Calculated properties

compound, symmetry, functional, electronic heat capacity coefficient γ [mJ/(mol K²)]
Mo3B4, "Immm, no. 71", PBEsol+DMFT, 8.407